## ScGaF6 (Fm-3m), electrons
r²SCAN with spin–orbit coupling results
remark: The electrons are so heavy that they may hop rather than move in bands, which the calculation assumes
Seebeck coefficient (1e+18 cm⁻³ doping, 600 K): -942 uV/K
Seebeck coefficient (1e+19 cm⁻³ doping, 600 K): -744 uV/K
Seebeck coefficient (1e+20 cm⁻³ doping, 600 K): -546 uV/K
Seebeck coefficient (1e+21 cm⁻³ doping, 600 K): -346 uV/K

## monoclinic AgAlSTe (Cc), conduction-band electrons
r²SCAN with spin–orbit coupling results
Seebeck coefficient (1e+18 cm⁻³ doping, 600 K): -370 uV/K
Seebeck coefficient (1e+19 cm⁻³ doping, 600 K): -184 uV/K
Seebeck coefficient (1e+20 cm⁻³ doping, 600 K): -64 uV/K

## β-F6Na2Th, free holes
HSE06 with spin–orbit coupling results
Seebeck coefficient (1e+18 cm⁻³ doping, 600 K): 813 uV/K
Seebeck coefficient (1e+19 cm⁻³ doping, 600 K): 614 uV/K
Seebeck coefficient (1e+20 cm⁻³ doping, 600 K): 416 uV/K
Seebeck coefficient (1e+21 cm⁻³ doping, 600 K): 218 uV/K

## BaBiAlS4 (P21/m), electrons
HSE06 with spin–orbit coupling results
Seebeck coefficient (1e+18 cm⁻³ doping, 600 K): -740 uV/K
Seebeck coefficient (1e+19 cm⁻³ doping, 600 K): -542 uV/K
Seebeck coefficient (1e+20 cm⁻³ doping, 600 K): -344 uV/K
Seebeck coefficient (1e+21 cm⁻³ doping, 600 K): -144 uV/K

## trigonal Ga5La3O14Pd (P321), free holes
r²SCAN with spin–orbit coupling results
remark: The holes are so heavy that they may hop rather than move in bands, which the calculation assumes
Seebeck coefficient (1e+18 cm⁻³ doping, 600 K): 809 uV/K
Seebeck coefficient (1e+19 cm⁻³ doping, 600 K): 610 uV/K
Seebeck coefficient (1e+20 cm⁻³ doping, 600 K): 412 uV/K
Seebeck coefficient (1e+21 cm⁻³ doping, 600 K): 212 uV/K

## KTl (P63/mmc), electrons
r²SCAN with spin–orbit coupling results
remark: The undoped crystal's own electrons and holes change the coefficient by 10 μV/K or more up to 10¹⁹ per cm³ at 300 K, up to 10²⁰ at 600 K and up to 10²⁰ at 900 K, and the second set's often at heavier doping and lower temperature too. Those values, of which some even have their sign reversed, hang on the overlap, and on giving electrons and holes the same relaxation time. r2SCAN can close a real gap
Seebeck coefficient (1e+18 cm⁻³ doping, 600 K): 9 uV/K
Seebeck coefficient (1e+20 cm⁻³ doping, 600 K): -89 uV/K
Seebeck coefficient (1e+21 cm⁻³ doping, 600 K): -102 uV/K

## monoclinic CrO5Sr2 (C2/m), free holes
r²SCAN with spin–orbit coupling results
remark: The undoped crystal's own electrons and holes change the coefficient by 10 μV/K or more up to 10¹⁹ per cm³ at 900 K, and the second set's often at heavier doping and lower temperature too. Those values hang on the gap, and on giving electrons and holes the same relaxation time. r2SCAN usually makes a gap too narrow. HSE06 gives these bands a gap of 2.13 eV
Seebeck coefficient (1e+18 cm⁻³ doping, 600 K): 748 uV/K
Seebeck coefficient (1e+19 cm⁻³ doping, 600 K): 550 uV/K
Seebeck coefficient (1e+20 cm⁻³ doping, 600 K): 352 uV/K
Seebeck coefficient (1e+21 cm⁻³ doping, 600 K): 148 uV/K

## monoclinic S2Sb (C2/m), conduction-band electrons
r²SCAN with spin–orbit coupling results
remark: The undoped crystal's own electrons and holes change the coefficient by 10 μV/K or more up to 10¹⁸ per cm³ at 900 K, and the second set's often at heavier doping and lower temperature too. Those values hang on the gap, and on giving electrons and holes the same relaxation time. r2SCAN usually makes a gap too narrow. HSE06 gives these bands a gap of 1.34 eV
Seebeck coefficient (1e+18 cm⁻³ doping, 600 K): -599 uV/K
Seebeck coefficient (1e+19 cm⁻³ doping, 600 K): -403 uV/K
Seebeck coefficient (1e+20 cm⁻³ doping, 600 K): -221 uV/K
Seebeck coefficient (1e+21 cm⁻³ doping, 600 K): -83 uV/K

## K2MgB4N4H20 (I41/a), holes
HSE06 with spin–orbit coupling results
remark: The holes are so heavy that they may hop rather than move in bands, which the calculation assumes
Seebeck coefficient (1e+18 cm⁻³ doping, 600 K): 787 uV/K
Seebeck coefficient (1e+19 cm⁻³ doping, 600 K): 588 uV/K
Seebeck coefficient (1e+20 cm⁻³ doping, 600 K): 390 uV/K
Seebeck coefficient (1e+21 cm⁻³ doping, 600 K): 188 uV/K

## orthorhombic BiInS3 (Pnma), conduction-band electrons
r²SCAN with spin–orbit coupling results
Seebeck coefficient (1e+18 cm⁻³ doping, 600 K): -524 uV/K
Seebeck coefficient (1e+19 cm⁻³ doping, 600 K): -327 uV/K
Seebeck coefficient (1e+20 cm⁻³ doping, 600 K): -149 uV/K
Seebeck coefficient (1e+21 cm⁻³ doping, 600 K): -42 uV/K

## tetragonal N2Sr2Zn (I4/mmm), free holes
HSE06 with spin–orbit coupling results
Seebeck coefficient (1e+18 cm⁻³ doping, 600 K): 695 uV/K
Seebeck coefficient (1e+19 cm⁻³ doping, 600 K): 497 uV/K
Seebeck coefficient (1e+20 cm⁻³ doping, 600 K): 302 uV/K
Seebeck coefficient (1e+21 cm⁻³ doping, 600 K): 118 uV/K

## monoclinic Ba2P2S6 (P21/c), conduction-band electrons
r²SCAN with spin–orbit coupling results
Seebeck coefficient (1e+18 cm⁻³ doping, 600 K): -718 uV/K
Seebeck coefficient (1e+19 cm⁻³ doping, 600 K): -519 uV/K
Seebeck coefficient (1e+20 cm⁻³ doping, 600 K): -321 uV/K
Seebeck coefficient (1e+21 cm⁻³ doping, 600 K): -126 uV/K

## double perovskite La2MgO6Sn, free holes
HSE06 with spin–orbit coupling results
Seebeck coefficient (1e+18 cm⁻³ doping, 600 K): 729 uV/K
Seebeck coefficient (1e+19 cm⁻³ doping, 600 K): 531 uV/K
Seebeck coefficient (1e+20 cm⁻³ doping, 600 K): 340 uV/K
Seebeck coefficient (1e+21 cm⁻³ doping, 600 K): 182 uV/K

## monoclinic ordered Ba0.5Sr0.5CO3 (C2/c), conduction-band electrons
r²SCAN with spin–orbit coupling results
Seebeck coefficient (1e+18 cm⁻³ doping, 600 K): -666 uV/K
Seebeck coefficient (1e+19 cm⁻³ doping, 600 K): -468 uV/K
Seebeck coefficient (1e+20 cm⁻³ doping, 600 K): -273 uV/K
Seebeck coefficient (1e+21 cm⁻³ doping, 600 K): -97 uV/K

## sulphotsumoite (Bi3STe2), conduction-band electrons
r²SCAN with spin–orbit coupling results
remark: The undoped crystal's own electrons and holes change the coefficient by 10 μV/K or more up to 10²⁰ per cm³ at 300 K, up to 10²⁰ at 600 K and up to 10²¹ at 900 K, and the second set's often at heavier doping and lower temperature too. Those values, of which some even have their sign reversed, hang on the gap, and on giving electrons and holes the same relaxation time. r2SCAN usually makes a gap too narrow. HSE06 gives these bands a gap of 0.04 eV
Seebeck coefficient (1e+18 cm⁻³ doping, 600 K): 25 uV/K
Seebeck coefficient (1e+20 cm⁻³ doping, 600 K): -45 uV/K
Seebeck coefficient (1e+21 cm⁻³ doping, 600 K): -56 uV/K

## monoclinic CaMoO6Sr2 (P21/c), free holes
r²SCAN with spin–orbit coupling results
remark: The holes are so heavy that they may hop rather than move in bands, which the calculation assumes
Seebeck coefficient (1e+18 cm⁻³ doping, 600 K): 866 uV/K
Seebeck coefficient (1e+19 cm⁻³ doping, 600 K): 667 uV/K
Seebeck coefficient (1e+20 cm⁻³ doping, 600 K): 469 uV/K
Seebeck coefficient (1e+21 cm⁻³ doping, 600 K): 270 uV/K